Formula; Symmetry; Functional; Magnetic anisotropy field [T]; Magnetic hardness parameter; Bound on the energy product [kJ/m³]; Spin magnetisation [T]
Ni₁₄PdPt; Amm2; r2SCAN+SOC; 1.8; 1.10; 107; 0.73